Simulation summary

compound & symmetry & system & method & remark & result \\
\hline
Cd$_{3}$ZnTe$_{4}$ & I$\bar{4}$2m & n-type carriers & HSE06+SOC & - & thermoelectric power at 300 K and a carrier density of 1e+18 cm⁻³ -210 μV K⁻¹; thermoelectric power at 300 K and a carrier density of 1e+19 cm⁻³ -69 μV K⁻¹ \\
YCuW2O8 & P-1 & holes & HSE06+SOC & - & thermoelectric power at 300 K and a carrier density of 1e+18 cm⁻³ 645 μV K⁻¹; thermoelectric power at 300 K and a carrier density of 1e+19 cm⁻³ 447 μV K⁻¹; thermoelectric power at 300 K and a carrier density of 1e+20 cm⁻³ 256 μV K⁻¹; thermoelectric power at 300 K and a carrier density of 1e+21 cm⁻³ 101 μV K⁻¹ \\
Zr$_{3}$GeO$_{8}$ & I$\bar{4}$2m & hole-type charge carriers & r2SCAN+SOC & - & thermoelectric power at 300 K and a carrier density of 1e+18 cm⁻³ 697 μV K⁻¹; thermoelectric power at 300 K and a carrier density of 1e+19 cm⁻³ 499 μV K⁻¹; thermoelectric power at 300 K and a carrier density of 1e+20 cm⁻³ 308 μV K⁻¹; thermoelectric power at 300 K and a carrier density of 1e+21 cm⁻³ 157 μV K⁻¹ \\
hexagonal Pm$_{2}$O$_{3}$ & - & n-type carriers & HSE & - & thermoelectric power at 300 K and a carrier density of 1e+18 cm⁻³ -518 μV K⁻¹; thermoelectric power at 300 K and a carrier density of 1e+19 cm⁻³ -322 μV K⁻¹; thermoelectric power at 300 K and a carrier density of 1e+20 cm⁻³ -142 μV K⁻¹; thermoelectric power at 300 K and a carrier density of 1e+21 cm⁻³ -51 μV K⁻¹ \\
BaSrAg2P2 & P-3m1 & holes & r2SCAN+SOC & The undoped crystal's own electrons and holes change the coefficient by 10 μV/K or more up to 10¹⁹ per cm³ at 600 K and up to 10¹⁹ at 900 K, and the second set's often at heavier doping and lower temperature too. Those values hang on the gap, and on giving electrons and holes the same relaxation time. r2SCAN usually makes a gap too narrow. HSE06 gives these bands a gap of 0.72 eV & thermoelectric power at 300 K and a carrier density of 1e+18 cm⁻³ 375 μV K⁻¹; thermoelectric power at 300 K and a carrier density of 1e+19 cm⁻³ 194 μV K⁻¹; thermoelectric power at 300 K and a carrier density of 1e+20 cm⁻³ 62 μV K⁻¹ \\
Ga$_{3}$AsTeSe$_{2}$ & Cm & n-type carriers & r2SCAN+SOC & The undoped crystal's own electrons and holes change the coefficient by 10 μV/K or more up to 10¹⁸ per cm³ at 600 K and up to 10¹⁸ at 900 K, and the second set's often at heavier doping and lower temperature too. Those values hang on the gap, and on giving electrons and holes the same relaxation time. r2SCAN usually makes a gap too narrow. HSE06 gives these bands a gap of 0.85 eV & thermoelectric power at 300 K and a carrier density of 1e+18 cm⁻³ -226 μV K⁻¹; thermoelectric power at 300 K and a carrier density of 1e+19 cm⁻³ -81 μV K⁻¹; thermoelectric power at 300 K and a carrier density of 1e+20 cm⁻³ -43 μV K⁻¹ \\
ScRhSi$_{2}$ & Pnma & hole-type charge carriers & r2SCAN+SOC & The undoped crystal's own electrons and holes change the coefficient by 10 μV/K or more up to 10²¹ per cm³ at 300 K, up to 10²¹ at 600 K and up to 10²¹ at 900 K, and the second set's often at heavier doping and lower temperature too. Those values hang on the overlap, and on giving electrons and holes the same relaxation time. HSE06 gives these bands no gap & thermoelectric power at 300 K and a carrier density of 1e+18 cm⁻³ 2 μV K⁻¹; thermoelectric power at 300 K and a carrier density of 1e+19 cm⁻³ 2 μV K⁻¹; thermoelectric power at 300 K and a carrier density of 1e+20 cm⁻³ 1 μV K⁻¹; thermoelectric power at 300 K and a carrier density of 1e+21 cm⁻³ 1 μV K⁻¹ \\
In$_{3}$GaO$_{6}$ & Cmc2$_{1}$ & hole-type charge carriers & HSE06+SOC & - & thermoelectric power at 300 K and a carrier density of 1e+18 cm⁻³ 684 μV K⁻¹; thermoelectric power at 300 K and a carrier density of 1e+19 cm⁻³ 485 μV K⁻¹; thermoelectric power at 300 K and a carrier density of 1e+20 cm⁻³ 288 μV K⁻¹; thermoelectric power at 300 K and a carrier density of 1e+21 cm⁻³ 92 μV K⁻¹ \\
beta-NaAlO$_{2}$ & - & n-type carriers & HSE06+SOC & - & thermoelectric power at 300 K and a carrier density of 1e+18 cm⁻³ -386 μV K⁻¹; thermoelectric power at 300 K and a carrier density of 1e+19 cm⁻³ -197 μV K⁻¹; thermoelectric power at 300 K and a carrier density of 1e+20 cm⁻³ -60 μV K⁻¹ \\
RhSiTe & P2$_{1}$/c & hole-type charge carriers & HSE06+SOC & - & thermoelectric power at 300 K and a carrier density of 1e+18 cm⁻³ 547 μV K⁻¹; thermoelectric power at 300 K and a carrier density of 1e+19 cm⁻³ 351 μV K⁻¹; thermoelectric power at 300 K and a carrier density of 1e+20 cm⁻³ 172 μV K⁻¹; thermoelectric power at 300 K and a carrier density of 1e+21 cm⁻³ 64 μV K⁻¹ \\
antiperovskite Sm$_{3}$TlC & - & n-type carriers & r2SCAN+SOC & The undoped crystal's own electrons and holes change the coefficient by 10 μV/K or more up to 10²⁰ per cm³ at 300 K, up to 10²¹ at 600 K and up to 10²¹ at 900 K, and the second set's often at heavier doping and lower temperature too. Those values, of which some even have their sign reversed, hang on the overlap, and on giving electrons and holes the same relaxation time. r2SCAN can close a real gap. In the DFT code and without spin-orbit coupling, HSE06 gives these bands no gap & thermoelectric power at 300 K and a carrier density of 1e+18 cm⁻³ 18 μV K⁻¹; thermoelectric power at 300 K and a carrier density of 1e+19 cm⁻³ 17 μV K⁻¹; thermoelectric power at 300 K and a carrier density of 1e+20 cm⁻³ 4 μV K⁻¹; thermoelectric power at 300 K and a carrier density of 1e+21 cm⁻³ -52 μV K⁻¹ \\
Sr$_{2}$Bi$_{2}$O$_{2}$Te$_{3}$ & C2/m & n-type carriers & HSE06+SOC & - & thermoelectric power at 300 K and a carrier density of 1e+18 cm⁻³ -533 μV K⁻¹; thermoelectric power at 300 K and a carrier density of 1e+19 cm⁻³ -341 μV K⁻¹; thermoelectric power at 300 K and a carrier density of 1e+20 cm⁻³ -184 μV K⁻¹; thermoelectric power at 300 K and a carrier density of 1e+21 cm⁻³ -69 μV K⁻¹ \\
CdS & R3m & n-type carriers & r2SCAN+SOC & - & thermoelectric power at 300 K and a carrier density of 1e+18 cm⁻³ -262 μV K⁻¹; thermoelectric power at 300 K and a carrier density of 1e+19 cm⁻³ -100 μV K⁻¹; thermoelectric power at 300 K and a carrier density of 1e+20 cm⁻³ -27 μV K⁻¹ \\
SnTe & Pnma & n-type carriers & HSE06+SOC & - & thermoelectric power at 300 K and a carrier density of 1e+18 cm⁻³ -428 μV K⁻¹; thermoelectric power at 300 K and a carrier density of 1e+20 cm⁻³ -66 μV K⁻¹; thermoelectric power at 300 K and a carrier density of 1e+21 cm⁻³ -32 μV K⁻¹ \\
SrAu2SnS4 & I222 & holes & r2SCAN+SOC & The undoped crystal's own electrons and holes change the coefficient by 10 μV/K or more up to 10¹⁸ per cm³ at 900 K, and the second set's often at heavier doping and lower temperature too. Those values hang on the gap, and on giving electrons and holes the same relaxation time. r2SCAN usually makes a gap too narrow. HSE06 gives these bands a gap of 1.50 eV & thermoelectric power at 300 K and a carrier density of 1e+18 cm⁻³ 454 μV K⁻¹; thermoelectric power at 300 K and a carrier density of 1e+19 cm⁻³ 259 μV K⁻¹; thermoelectric power at 300 K and a carrier density of 1e+20 cm⁻³ 94 μV K⁻¹; thermoelectric power at 300 K and a carrier density of 1e+21 cm⁻³ 19 μV K⁻¹ \\
ZrNb$_{3}$O$_{6}$ & R$\bar{3}$ & hole-type charge carriers & r2SCAN+SOC & The undoped crystal's own electrons and holes change the coefficient by 10 μV/K or more up to 10¹⁸ per cm³ at 900 K, and the second set's often at heavier doping and lower temperature too. Those values hang on the gap, and on giving electrons and holes the same relaxation time. r2SCAN usually makes a gap too narrow. HSE06 gives these bands a gap of 1.93 eV & thermoelectric power at 300 K and a carrier density of 1e+18 cm⁻³ 623 μV K⁻¹; thermoelectric power at 300 K and a carrier density of 1e+19 cm⁻³ 425 μV K⁻¹; thermoelectric power at 300 K and a carrier density of 1e+20 cm⁻³ 231 μV K⁻¹; thermoelectric power at 300 K and a carrier density of 1e+21 cm⁻³ 71 μV K⁻¹ \\
sarcopside-type Mg$_{3}$(PO$_{4}$)$_{2}$ & - & n-type carriers & HSE06+SOC & - & thermoelectric power at 300 K and a carrier density of 1e+18 cm⁻³ -395 μV K⁻¹; thermoelectric power at 300 K and a carrier density of 1e+19 cm⁻³ -205 μV K⁻¹; thermoelectric power at 300 K and a carrier density of 1e+20 cm⁻³ -64 μV K⁻¹ \\
Mg$_{3}$WO$_{6}$ & P2$_{1}$/c & n-type carriers & r2SCAN+SOC & - & thermoelectric power at 300 K and a carrier density of 1e+18 cm⁻³ -634 μV K⁻¹; thermoelectric power at 300 K and a carrier density of 1e+19 cm⁻³ -436 μV K⁻¹; thermoelectric power at 300 K and a carrier density of 1e+20 cm⁻³ -248 μV K⁻¹; thermoelectric power at 300 K and a carrier density of 1e+21 cm⁻³ -102 μV K⁻¹ \\
Y3CuSnS7 & P63 & holes & r2SCAN+SOC & - & thermoelectric power at 300 K and a carrier density of 1e+18 cm⁻³ 555 μV K⁻¹; thermoelectric power at 300 K and a carrier density of 1e+19 cm⁻³ 359 μV K⁻¹; thermoelectric power at 300 K and a carrier density of 1e+20 cm⁻³ 178 μV K⁻¹; thermoelectric power at 300 K and a carrier density of 1e+21 cm⁻³ 39 μV K⁻¹ \\
LaGaO$_{3}$ & Pm$\bar{3}$m & n-type carriers & r2SCAN+SOC & - & thermoelectric power at 300 K and a carrier density of 1e+18 cm⁻³ -492 μV K⁻¹; thermoelectric power at 300 K and a carrier density of 1e+19 cm⁻³ -297 μV K⁻¹; thermoelectric power at 300 K and a carrier density of 1e+20 cm⁻³ -123 μV K⁻¹; thermoelectric power at 300 K and a carrier density of 1e+21 cm⁻³ -30 μV K⁻¹ \\
LiYMo2O8 & P-1 & holes & HSE06+SOC & The holes are so heavy that they may hop rather than move in bands, which the calculation assumes & thermoelectric power at 300 K and a carrier density of 1e+18 cm⁻³ 758 μV K⁻¹; thermoelectric power at 300 K and a carrier density of 1e+19 cm⁻³ 560 μV K⁻¹; thermoelectric power at 300 K and a carrier density of 1e+20 cm⁻³ 361 μV K⁻¹; thermoelectric power at 300 K and a carrier density of 1e+21 cm⁻³ 163 μV K⁻¹ \\
low-temperature monoclinic BaBiO$_{3}$ & P2$_{1}$/c & n-type carriers & r2SCAN+SOC & The undoped crystal's own electrons and holes change the coefficient by 10 μV/K or more up to 10¹⁸ per cm³ at 300 K, up to 10¹⁹ at 600 K and up to 10²⁰ at 900 K, and the second set's often at heavier doping and lower temperature too. Those values hang on the gap, and on giving electrons and holes the same relaxation time. r2SCAN usually makes a gap too narrow. HSE06 gives these bands a gap of 0.60 eV & thermoelectric power at 300 K and a carrier density of 1e+18 cm⁻³ -320 μV K⁻¹; thermoelectric power at 300 K and a carrier density of 1e+19 cm⁻³ -189 μV K⁻¹; thermoelectric power at 300 K and a carrier density of 1e+20 cm⁻³ -74 μV K⁻¹ \\
AgGaTeS & Cc & hole-type charge carriers & r2SCAN+SOC & The undoped crystal's own electrons and holes change the coefficient by 10 μV/K or more up to 10¹⁸ per cm³ at 900 K, and the second set's often at heavier doping and lower temperature too. Those values hang on the gap, and on giving electrons and holes the same relaxation time. r2SCAN usually makes a gap too narrow. HSE06 gives these bands a gap of 1.58 eV & thermoelectric power at 300 K and a carrier density of 1e+18 cm⁻³ 397 μV K⁻¹; thermoelectric power at 300 K and a carrier density of 1e+19 cm⁻³ 213 μV K⁻¹; thermoelectric power at 300 K and a carrier density of 1e+20 cm⁻³ 96 μV K⁻¹; thermoelectric power at 300 K and a carrier density of 1e+21 cm⁻³ 74 μV K⁻¹ \\
La$_{2}$SnO$_{5}$ & Pnma & n-type carriers & HSE06+SOC & - & thermoelectric power at 300 K and a carrier density of 1e+18 cm⁻³ -391 μV K⁻¹; thermoelectric power at 300 K and a carrier density of 1e+19 cm⁻³ -202 μV K⁻¹; thermoelectric power at 300 K and a carrier density of 1e+20 cm⁻³ -63 μV K⁻¹ \\